Calculated properties

formula; space group; system; functional; remark; result
Ir(110) contact to 1L α-In2Se3 (tetrahedral In down); -; -; r2SCAN+rVV10; the sheet didn't stay whole; "ideal work of separation (unrelaxed) 2.50 J/m²; interfacial spacing 2.03 Å; WF of the contact 4.95 eV"
rocksalt ZrN; Fm-3m; at 600 K; r2SCAN; "metallic, and in good metals electrons carry most of the heat; by r2SCAN, their part is 51 W/(m K) at 300 K; the lattice part leaves out scattering by electrons, so may be too high"; "lattice thermal conductivity κ_L 46 W/m-K; phonon thermal conductivity of the isotopically pure crystal 58 W/m-K; lattice thermal conductivity at a crystallite size of 100 nm 22 W/m-K; lattice heat diffusivity 14 mm²/s; constant-volume heat capacity 3.23 MJ/(m³ K); heat-capacity-weighted anharmonic phonon linewidth as a percentage of frequency 0.61"
ZnCu2SiS4; Pmn21; -; r2SCAN+D3(BJ); -; "lowest optical phonon frequency at Γ (imaginary shown as negative) 64.89 cm^-1; relative permittivity ε_r (electronic contribution, averaged over directions) 6.721; long-wavelength refractive index n_∞ averaged over polarisation directions 2.592"
crystalline MoW on amorphous ZrO2; -; -; r2SCAN; a learned potential made the glass; "separated-electrode WF 4.159 eV; work of separation W_sep without relaxation 3.220 J/m²"
Cs2PoBr2Cl4; I4/mmm; -; PBEsol; -; compression modulus 11 GPa
Li3MgZn6Al2; R3m; -; HSE06; -; calculated band gap 0.0 eV
Pd7GeAs2; I4/mmm; -; r2SCAN; -; "ε_1 at 633 nm -6.8; imaginary part of the dielectric function at 633 nm 21"
Li(H2SeO3)(HSeO3); Pc; -; r2SCAN; -; compression modulus 30 GPa
Zr2ON2; C2; -; r2SCAN shifted to the HSE06 gap; -; "long-wavelength refractive index 2.62; optical dielectric constant 6.87; refractive index at 589 nm 2.78; birefringence in the long-wavelength limit 0.141; Δn at 589 nm 0.168; ν_d 13"
Zr5N6; C2/m; -; LDA; -; "shear modulus 155 GPa; elastic modulus (E) 381 GPa"
Ba2ScCmO6; Fm-3m; -; r2SCAN; -; "L* (CIELAB colour) 37; CIELAB b* -11; chroma C* 12"
Sc2WO6; P42/mnm; O_i defect; r2SCAN with HSE06 band edges; further charges may be stable; "ZPL energy for electron capture by the -1 charge state 2.41 eV; Franck-Condon shift d_FC for capture of an electron by a center of charge -1 1.72 eV; mean phonon energy of the q → q − 1 electron-capture transition with q = -1 53 meV; lower limit of the Huang-Rhys parameter for electron capture at q = -1 32.5; classical activation energy for non-radiative electron capture by a centre of charge -1 0.07 eV"
Ca3Si9B36C; R3m; -; r2SCAN; -; "vibrational free energy F_vib at T = 50 K 114 meV/atom; vibrational free energy F_vib at T = 100 K 113 meV/atom; vibrational free energy F_vib at T = 200 K 111 meV/atom; vibrational free energy F_vib at T = 298 K 104 meV/atom; vibrational free energy F_vib at T = 600 K 58 meV/atom; vibrational free energy F_vib at T = 1000 K -52 meV/atom"
K3BiF6; R3; -; LDA; -; mean atomic volume 18 Å³/atom
Zn(0001)–Si2N2O(110) interface; -; -; r2SCAN+rVV10; this method failed its lab check; "separation work 1.11 J/m²; metal–substrate work of adhesion W_a (not exceeding 2σ_metal) 1.11 J/m²; contact angle 23 °"
Ag2HfF6; P-62m; holes; r2SCAN with spin–orbit coupling; The holes are so heavy that they may hop rather than move in bands, which the calculation assumes; "Seebeck coefficient at 600 K and a carrier concentration of 1e+18 cm⁻³ 867 uV/K; Seebeck coefficient at 600 K and a carrier concentration of 1e+19 cm⁻³ 668 uV/K; Seebeck coefficient at 600 K and a carrier concentration of 1e+20 cm⁻³ 470 uV/K; Seebeck coefficient at 600 K and a carrier concentration of 1e+21 cm⁻³ 276 uV/K"